DFT results

1. ZnGa2GeN4 (I-42m), biaxially strained by +4.5% in the (001) plane: GGA-PBEsol energy relative to the unstrained cell 31.13 meV/atom, mean in-plane stress, positive in tension 9.435 GPa
2. CaYPd8B2 (P-31m), V_Pd^0 center (12-fold site), 36-atom supercell, referenced to the pure elements: DFT-LDA (remark: doubtful: it includes the strain energy of another functional's geometry) formation energy 2.0 eV
3. Sr2Mg15Zn2 (R-3m): r²SCAN interband ε2 (0.5 eV) 120, interband ε2 (0.75 eV) 66, interband ε2 (1 eV) 53, interband ε2 (1.25 eV) 44, interband ε2 (1.5 eV) 33, interband ε2 (2 eV) 16
4. Al5In2GaSb4As4 (P1): r²SCAN volume 28 Å³/atom
5. tetradymite (Bi2Te2S) (R-3m), Pb_Bi center, growth conditions giving the lowest defect formation energy: r2SCAN+rVV10 with HSE06 band edges formation energy with Fermi level in mid gap 0.26 eV
6. melt-quenched amorphous Sn–Ge–Si–S (9 at.% Sn, 50 at.% Ge, 11 at.% Si and 30 at.% S): r2SCAN with HSE06's shift (remark: a learned potential made the glass) refractive index at 1550 nm 4.009
7. Ta5Cr2 (C2/m), on the lattice of Ta5Mo2: r²SCAN density of states within about 0.2 eV of the Fermi level 0.976 states/eV per atom, shear modulus (Hill average) 54.81 GPa, Young's modulus (Hill average) 148.2 GPa, Poisson's ratio (Hill average) 0.352, longitudinal speed of sound in a polycrystal 4.158 km/s, transverse speed of sound in a polycrystal 1.989 km/s
8. In4AlN3P2 (R3m): r²SCAN formation energy -0.2 eV/atom
9. Ba2UBe2As4 (C2/m): HSE calculated band gap 0.0 eV
10. ordered In0.5Ga0.5N (Pmc2_1): r²SCAN (remark: signs depend on the cell's orientation) piezoelectric strain coefficient (d15) 5.8 pC/N, piezoelectric strain coefficient (d24) 5.3 pC/N, piezoelectric strain coefficient (d31) 2.1 pC/N, piezoelectric strain coefficient (d32) 2.9 pC/N, piezoelectric strain coefficient (d33) -4.9 pC/N
11. Y4Mg3Fe (P4/mmm): r²SCAN field gradient Vzz (Fe) 7.76 ×10²¹ V/m², field gradient's asymmetry (Fe) 0.00
12. Sr4GeTeI2 (P2/m): HSE calculated band gap 0.6 eV
13. LiGaTe2 (I4/mcm): BEEF-vdW volume 28 Å³/atom
14. BaRh2InGa (P4/nmm): r²SCAN permittivity at 633 nm (ε1) -4.8, permittivity at 633 nm (ε2) 17
15. ordered CdSiP1.5Sb0.5 (C2): SevenNet-l3i5 (machine-learned potential) volume 24 Å³/atom
16. MoO(AsF6)F3 (P2_1/c): r2SCAN+rVV10 field gradient Vzz (Mo) -12.6 ×10²¹ V/m², field gradient's asymmetry (Mo) 0.69, quadrupole coupling size (Mo) 6.70 MHz, highest NQR line (Mo) 1.87 MHz, field gradient Vzz (As) 15.5 ×10²¹ V/m², field gradient's asymmetry (As) 0.02